C5H5ClN2 [P2_1/c]
functional: r2SCAN+rVV10
c-axis electron effective mass: 3.4 m0
electron effective mass along [010]: 16 m0
electron effective mass m* parallel to the reciprocal axis a*: 31 m0

lithium orthoantimonate (Li3SbO4) [P2/c]
functional: HSE06 hybrid DFT
calculated electronic band gap: 5.15 eV